Computed values

Q: What does r²SCAN+rVV10 with HSE06 band edges give for a Tm$_{2}$O$_{2}$S (0001)/Cu$_{2}$CdGeS$_{4}$ (010) heterostructure (remark: 4f levels left out)?
A: The ΔE$_{v}$ (Tm$_{2}$O$_{2}$S relative to Cu$_{2}$CdGeS$_{4}$) is -0.720 eV and the ΔE$_{c}$ (Tm$_{2}$O$_{2}$S relative to Cu$_{2}$CdGeS$_{4}$) is 1.71 eV.

Task: estimate the r²SCAN+rVV10 with HSE06 band edges result for a MgCl$_{2}$ (0001)/RuAs$_{2}$ (001) heterostructure.
Answer: ΔE$_{v}$ (MgCl$_{2}$ relative to RuAs$_{2}$) -4.43 eV and ΔE$_{c}$ (MgCl$_{2}$ relative to RuAs$_{2}$) 1.57 eV